First-principles data

- MoO3 (Pna21), at 600 K: r2SCAN frequency below which heat is carried in 100 nm grains (50%) 134 cm-1, frequency below which heat is carried in 100 nm grains (90%) 720 cm-1
- CaBi2Te4 (No. 166): Boltzmann equation in r²SCAN+rVV10 ratio of the best direction's lattice thermal conductivity to the worst's at 300 K by the Boltzmann equation in r2SCAN 3.25, lattice thermal conductivity in its worst direction at 300 K by the Boltzmann equation in r2SCAN 0.84 W/(m K), mean width of the phonons, as a share of their frequency, in r2SCAN with dispersion forces at 300 K 1.6 %, mean lattice thermal conductivity at 300 K by the Boltzmann equation in r2SCAN 2.11 W/(m K)